Simulation summary

[r²SCAN] Mg3CdO4 (Imm2): volume of the unit cell = 194.7 Å³, number of formula units Z = 2, volume per atom = 12.17 Å³
[MACE-MPA-0 (machine-learned potential)] In4NSb3 (P-4m2): volume of the unit cell (Z = 1) = 238.1 Å³
[GGA-PBEsol] Zr2TiCu (P4/mmm): volume of the unit cell (4 atoms) = 72.48 Å³
[GGA-PBEsol] WTi2Ru5 (Fmm2): volume of the unit cell = 452.2 Å³, number of atoms in the cell = 32
[GGA-PBE] Sr2ZrNbO6 (I4/m): volume of the unit cell (20 atoms) = 275.7 Å³
[HSE06+D3(BJ)] C18H8N4O2 (P21/c) (remark: doubtful: the cell isn't fully relaxed): volume of the unit cell = 634.7 Å³, number of atoms in the cell = 64
[HSE] HfPtZn2 (F-43m): volume of the unit cell = 257.5 Å³, number of atoms in the cell = 16
[r2SCAN+U] Mn3V2SbO12 (Cc): volume of the unit cell (72 atoms) = 754.6 Å³
[r2SCAN+rVV10] cubic Mg2Sn: volume of the unit cell (12 atoms) = 306.4 Å³
[r²SCAN] SrRhN4 (Fmmm): volume of the unit cell = 673.0 Å³, number of atoms in the cell = 48, volume per atom = 14.02 Å³
[HSE] BaSr2ONF (Pnma): volume of the unit cell (24 atoms) = 465.8 Å³
[GGA-PBEsol] Ta2VC3 (P-3m1): volume of the unit cell = 61.76 Å³, number of formula units Z = 1
[PBEsol+D3(BJ)] K3NbSe2Te2 (Fmm2): volume of the unit cell = 1019 Å³, number of formula units Z = 4
[GGA-PBEsol] MgZn5STe5 (P3m1): volume of the unit cell (12 atoms) = 326.8 Å³
[r²SCAN] SrCo5P3 (Cmcm): volume of the unit cell (Z = 4) = 470.9 Å³
[GFN1-xTB (tight binding)] RuO2 (P4_2/mnm): volume of the unit cell (Z = 2) = 63.31 Å³, volume per atom = 10.55 Å³